Within PET-MAD-S 1.6 (machine-learned potential), zinc blende CTa is found to have a conventional cell volume (Z = 4) of 111.8 Å³. Within r2SCAN, AgAuLa$_{2}$Rh in No. 11 is found to have a volume of the unit cell (10 atoms) of 245.6 Å³. Within SCAN, TaMo2W3 in P4/mmm is found to have a cell volume V of 94.77 Å³ and a number of atoms in the cell of 6. Within r2SCAN, AgBa$_{2}$CuF$_{2}$Te$_{2}$ in No. 115 is found to have a volume of the unit cell of 193.0 Å³ and a number of formula units Z of 1. CeCu2Si2 in I4/mmm was studied in PBEsol, at 300 K with vibrations, on the crystal relaxed again in that, where its unit cell volume equals 159.6 Å³, its number of formula units Z equals 2 and its volume per atom equals 15.96 Å³. Within r²SCAN+SOC, Y3AuZn2 in P-3m1 is found to have a volume of the conventional unit cell (Z = 1) of 136.2 Å³. Within PBEsol, Si$_{2}$Sn in No. 225 is found to have a cell volume V (12 atoms) of 270.6 Å³. Within HSE06+D3(BJ), ordered TiTaSe$_{0.75}$S$_{0.25}$ in No. 107 is found to have a unit cell volume of 397.5 Å³ and a number of atoms in the cell of 24. stannite Cu$_{2}$HgSiTe$_{4}$ in No. 121 was studied in HSE12, where its unit cell volume equals 450.1 Å³ and its number of atoms in the cell equals 16. BiO$_{3}$Sc in No. 156 was studied in PBEsol, where its unit cell volume equals 65.66 Å³ and its number of formula units Z equals 1. Bi$_{4}$O$_{4}$Se$_{3}$ in No. 38 was studied in HSE06, where its unit cell volume (22 atoms) equals 433.5 Å³. Ba$_{2}$RuS$_{6}$Sr in No. 87 was studied in PET-OMat-S (machine-learned potential), where its conventional cell volume equals 507.0 Å³, its number of formula units Z equals 2 and its volume per atom equals 25.35 Å³. Within r2SCAN, Ga$_{16}$O$_{32}$Sn$_{7}$Tc in No. 8 is found to have a unit-cell volume (112 atoms) of 1664 Å³ and a volume per atom of 14.86 Å³. InMgPdSc in No. 216 was studied in r2SCAN, where its cell volume (16 atoms) equals 296.3 Å³. Ba$_{3}$O$_{7}$V$_{2}$ in No. 139 was studied in PBEsol (remark: doubtful), where its cell volume equals 319.9 Å³ and its number of atoms in the cell equals 24. Within EAM (force field), AgAlMg in No. 74 is found to have a volume of the conventional unit cell (12 atoms) of 225.8 Å³.